crystal	space group	case	theory	remark	γel [mJ/(mol K²)]
CoBiSe	Pmn21	in the CoBiTe lattice	PBEsol+DMFT	-	5.193
TaTiW6	Cmmm	-	PBEsol+DMFT	-	11.008
Mn3Ir	P63/mmc	at p = 2 GPa	PBEsol+DMFT	-	19.288
LaCoSi2	Cmcm	-	PBEsol+DMFT	-	5.872
CaFeAuSi2	I-4m2	-	PBEsol+DMFT	not the ground state	21.245
HfZr2TiN4	Pmmm	-	PBEsol+DMFT	-	7.424
Pd5AuBi	P4/mmm	-	PBEsol+DMFT	-	6.923
Sr2CoRuFe2Si4	C222	-	PBEsol+DMFT	-	25.00
SrRhSi6	P4/mmm	in the SrRhAl6 lattice	PBEsol+DMFT	doubtful: a control may not isolate what it is meant to, or may not be quite as described	6.168
Fe4CuAl5	P4/mmm	-	PBEsol+DMFT	-	41.11
MnGaAl	Amm2	-	PBEsol+DMFT	-	21.324
Ti2CO	I41/amd	(110) surface, 7.5 Å film	PBEsol+DMFT	-	5.172
Sr3Rh7Cu2	R-3m	at p = 5 GPa	PBEsol+DMFT	-	34.21
ZrNb2VN4 (100)	Imm2	film 4.5 angstroms in thickness	PBEsol+DMFT	-	18.328
Heusler TiCu2Al	-	-	PBEsol+DMFT	-	4.444
shandite-type Ni3In2Se2	-	(11-20) in-plane biaxial strain of -1.5%	PBEsol+DMFT	-	10.199